Simulation summary

When B2 TiRh (Pm-3m) is calculated with PBE, the unit cell volume is 30.08 Å³ and the number of formula units Z is 1.

We ran r²SCAN on Sr3PtTe4 (P-1) and found that its unit cell volume is 274.5 Å³ and its number of formula units Z is 1.

We ran r²SCAN on ZrLuSb (I4/mmm) and found that its unit cell volume is 292.4 Å³, its number of formula units Z is 4 and its volume per atom is 24.37 Å³.

When NbMoPtAl5 (Pmm2) is calculated with r²SCAN, the unit cell volume (8 atoms) is 122.4 Å³ and the volume per atom is 15.30 Å³.

We ran r²SCAN on CoRbO2 (Pna21) and found that its unit cell volume is 261.6 Å³ and its number of atoms in the cell is 16.

We ran r²SCAN on BiLaCaTe (R3m) and found that its unit cell volume (hexagonal axes) is 421.9 Å³, its number of atoms in the cell is 12 and its volume per atom is 35.16 Å³.

We ran r2SCAN+rVV10 on Sn16Zn15PdSb16P16 (P1) and found that its unit cell volume is 1683 Å³, its number of formula units Z is 1 and its volume per atom is 26.29 Å³.

We ran r²SCAN on ZrTiFe2Ir2Ga2 (P-4m2) and found that its unit cell volume is 112.1 Å³, its number of formula units Z is 1 and its volume per atom is 14.01 Å³.

We ran PBEsol on double perovskite Ba2NaO6I and found that its unit cell volume is 573.1 Å³, its number of atoms in the cell is 40 and its volume per atom is 14.33 Å³.

When NiCo6Fe2Sc3 (R-3m) is calculated with PBEsol, the unit cell volume (hexagonal axes, Z = 3) is 459.0 Å³.

We ran r²SCAN on Ta3YO9 (Pmc21) and found that its unit cell volume is 685.4 Å³, its number of formula units Z is 4 and its volume per atom is 13.18 Å³.

When Fr2Ga2Bi2O (C2/m) is calculated with r2SCANh, the unit cell volume (Z = 2) is 468.7 Å³.